Calculated properties

We ran r2SCAN meta-GGA on Al2GeS (I-42d) and found that its constant-volume heat capacity (Cv, 50 K) is 18.0 J/(mol K), its constant-volume heat capacity (Cv, 100 K) is 44.0 J/(mol K), its constant-volume heat capacity (Cv, 200 K) is 75.6 J/(mol K), its constant-volume heat capacity (Cv, 298 K) is 87.2 J/(mol K), its constant-volume heat capacity (Cv, 600 K) is 96.4 J/(mol K) and its constant-volume heat capacity (Cv, 1000 K) is 98.4 J/(mol K).